Calculated properties

Task: estimate the DFT (r2SCAN) result for MnPd3Ga (space group C2/c).
Answer: 4p-projected electron count per Ga site in the occupied bands 2.3 and centroid of the occupied Ga 4p PDOS (EF = 0) -3.80 eV

Task: estimate the hybrid DFT (HSE06) result for the (10-10) surface of La3AuSiS7 (space group P63) (ending in half a plane of Au over S, from the bulk band edges).
Answer: surface ionization potential (IP) 5.8 eV

Q: What does DFT (r2SCAN) give for monoclinic CdSiAsP (space group #9)?
A: The E_hull is 3 meV atom⁻¹, the atomization energy per atom is 3.24 eV per atom and the density is 4.54 g/cm^3.

Q: What does PBEsol with spin–orbit coupling give for CaLaPtZn (space group Amm2)?
A: The plasma energy ħω_p along a is 3.2 eV, the ωp (E ∥ b) is 2.9 eV and the c-axis plasma frequency is 2.9 eV.

Q: What does r²SCAN+rVV10 give for orthorhombic V2Pt2K2OS7 (space group #31)?
A: The volume is 24 Å³/atom.

Q: What does r²SCAN+rVV10 give for triclinic C18H20N4 (space group #2)?
A: The band gap pressure coefficient is -155 meV/GPa, the calculated band-gap deformation potential dE_g/d ln V is 1.52 eV, the calculated volume deformation potential of the minimum direct band gap is 1.45 eV and the B is 9.8 GPa.

Task: estimate the DFT (r2SCAN) result for trigonal PmNdO2S (space group #156).
Answer: electron density-of-states effective mass 1.0 m₀, effective density of states in the conduction band at 300 K 2.7e+19 per cm³, energy distance from the lowest conduction band to the next 2.08 eV, hole mass 1.3 m₀, hole DOS mass mdh 2.8 m₀ and valence-band effective DOS at 300 K 1.2e+20 per cm³

Task: estimate the r²SCAN+U shifted to the HSE06 gap result for Li3V5O8 (space group C2/m).
Answer: optical absorption edge at 10 μm⁻¹ (direct transitions only) 1.20 eV

Q: What does r²SCAN+rVV10 give for tetragonal BiMnNa (space group #129)?
A: The net spin moment is 0.0 μ_B/atom.

Q: What does HSE06 with spin–orbit coupling give for p-type carriers in trigonal TaAgF6 (space group #163) (remark: The holes are so heavy that they may hop rather than move in bands, which the calculation assumes)?
A: The maximum power factor per unit relaxation time (PF/τ) at 300 K is 8.2 ×10¹⁰ W/(m K² s).

Task: estimate the DFT (r2SCAN) result for a self-trapped hole (STH) in stannite ZnCu2SiS4 (space group #121) (remark: no self-trapped carrier was found).
Answer: energy gain of the trapped state over the delocalized state 0.00 eV

Q: What does DFT (r2SCAN) give for HfCuGaAl (space group Pmmm)?
A: The plasma energy ħω_p is 5.24 eV, the √⟨v_F²⟩ is 7.42 ×10⁵ m/s, the resistivity–mean free path product (ρλ) is 14.2 ×10⁻¹⁶ Ω m², the smallest intraband plasma frequency is 4.84 eV, the ħω_p (max) is 5.64 eV and the ρ × λ (best axis) is 11.6 ×10⁻¹⁶ Ω m².

Task: estimate the r²SCAN+rVV10 result for Cu(111) on NaF(001) (rock salt structure) (remark: this method failed a lab check: a work of adhesion's change between two substrates).
Answer: ideal work of separation 0.37 J/m^2, work of adhesion (limited to the metal's work of cohesion) 0.37 J/m^2 and equilibrium contact angle 143 degrees

Task: estimate the r²SCAN+rVV10 with HSE06 band edges result for the R3m GeTe(11-20)/P4_2/mnm TiO2(110) interface.
Answer: valence band lineup (GeTe measured from TiO2) 3.09 eV and conduction band lineup (GeTe measured from TiO2) 0.42 eV

Q: What does DFT (r2SCAN) give for tetragonal Sn6Co4Tc (space group #121)?
A: The shear modulus μ is 57 GPa and the E-modulus is 146 GPa.

Q: What does HSE06 with spin–orbit coupling give for a GaP/InxAl1−xP (x = 0.375) heterostructure, pseudomorphic on GaP(001)?
A: The conduction band lineup (In0.375Al0.625P measured from GaP) is -0.463 eV, the valence band lineup (GaP measured from In0.375Al0.625P) is 0.190 eV, the calculated bandgap of GaP is 2.218 eV and the calculated bandgap of In0.375Al0.625P is 1.945 eV.

Task: estimate the r²SCAN with spin–orbit coupling result for monoclinic HfAg2F7 (space group #15).
Answer: Ag orbital magnetic moment (spin quantization axis along [1 0 −0.19]) 0.023 Bohr magnetons and Ag orbital moment for magnetization along the b axis 0.084 Bohr magnetons

Task: estimate the DFT (r2SCAN) result for Sn3AsP2 (space group I4/mmm).
Answer: avg. Bader vol. (Sn) 20.4 Å3, avg. Bader vol. (As) 24.6 Å3 and avg. Bader vol. (P) 23.8 Å3

Q: What does DFT (r2SCAN) give for monoclinic Cr2CoSe4 (space group #12)?
A: The electron band mass is 7.00 m₀.

Task: estimate the DFT (r2SCAN) result for orthorhombic ZnCuMg2 (space group #63).
Answer: ε1 at 633 nm -30 and imaginary relative permittivity (2nk) at 633 nm 19

Task: estimate the DFT (r2SCAN) result for orthorhombic Au2ZrMg3 (space group #26).
Answer: ε″ (interband, 3 eV) 9.4 and ε″ (interband, 5 eV) 5.3

Task: estimate the r²SCAN+U+rVV10 result for monoclinic VMgRbCl6 (space group #5).
Answer: average on-site plus induced spin moment μs per V 2 Bohr magnetons

Q: What does r²SCAN+rVV10 give for monoclinic NpK3S4 (space group #13)?
A: The effective hole mass along the crystallographic c axis is 2.9 m₀ and the mh* (∥ b) is 44 m₀.

Task: estimate the r²SCAN+rVV10 result for the Fm-3m SrF2(110)/Pnma K2SO4(010) interface.
Answer: ideal work of separation 0.535 J/m^2, closest atomic contact across the interface 2.59 angstrom and interface dipole Δ -0.552 eV